[r2SCAN] Hf4 N3 [R-3m, #166]: conventional cell volume (hexagonal axes) = 277.8 Å³, number of formula units Z = 3
[r2SCAN] As4 B1 Ga3 [P3m1, #156]: cell volume (Z = 1) = 164.0 Å³
[PBE] Li1 Ni1 O2 [I4₁/amd, #141]: volume of the unit cell (Z = 4) = 133.9 Å³, volume per atom = 8.370 Å³
[EAM (force field)] Cu1 Zr1 [Cm, #8] (remark: doubtful: it relaxed to a cell whose proportions differ from the given one's by over 8%): unit cell volume = 291.0 Å³, number of atoms in the cell = 16
[optPBE-vdW] Al1 Cl1 S1 [P3m1, #156]: volume of the unit cell (3 atoms) = 72.00 Å³
[MS-PBEl] Ag1 Sn1 [Cmcm, #63]: cell volume = 174.1 Å³, number of atoms in the cell = 8
[MACE-MPA-0+D3(BJ) (machine-learned potential)] S3 Sb4 Te3 [P2₁/m, #11]: volume of the conventional unit cell = 575.6 Å³, number of formula units Z = 2, volume per atom = 28.78 Å³
[PBE] C1 Si6 Sn1 [R3m, #160]: cell volume V (hexagonal axes, Z = 3) = 458.8 Å³